SnSb4Se7 (space group P-3m1), 119Sn Mössbauer spectroscopy / r²SCAN+rVV10 / δ(Sn) relative to CaSnO3 or SnO2: 3.64 mm/s / quadrupole splitting ΔEQ of Sn: 0.04 mm/s / Sn-site Vzz: -0.52 ×10²¹ V/m² / ηQ(Sn): 0.00
Rh5Zn2SnB2 (space group P4/mbm), 119Sn Mössbauer spectrum / r2SCAN / δ(Sn) relative to CaSnO3 or SnO2: 1.41 mm/s / quadrupole splitting ΔEQ of Sn: -0.93 mm/s / Sn-site Vzz: 11.2 ×10²¹ V/m² / ηQ(Sn): 0.00
Ni6SnTe2 (space group I4mm), 119Sn Mössbauer spectroscopy / r2SCAN / δ(Sn) relative to CaSnO3 or SnO2: 1.30 mm/s / quadrupole splitting ΔEQ of Sn: 0.23 mm/s / Sn-site Vzz: -2.81 ×10²¹ V/m² / ηQ(Sn): 0.00
Nb5Sn (space group Cmmm), 119Sn Mössbauer spectroscopy / r2SCAN / δ(Sn) relative to CaSnO3 or SnO2: 1.47 mm/s / quadrupole splitting ΔEQ of Sn: 0.65 mm/s / Sn-site Vzz: -6.90 ×10²¹ V/m² / ηQ(Sn): 0.91